Computed values

crystal	symmetry	functional	POP share of the total electron scattering rate at 900 K (pure crystal) [%]	best-to-worst-axis S²σ ratio at 900 K from AMSET, at the electron concentration that maximizes the best-axis S²σ	maximum n-type power factor along the best axis at 900 K (AMSET) [μW/(cm K²)]	electrical conductivity at an electron concentration of 10¹⁹ cm⁻³ and 900 K (AMSET) [S/cm]	μ_e (n = 10¹⁹ cm⁻³, 900 K, AMSET) [cm²/(V s)]
RbYTe2	P63/mmc	AMSET without the carriers' screening of phonons (r2SCAN's bands fitted to HSE06's, with spin-orbit coupling)	96	9.0	18.2	12	7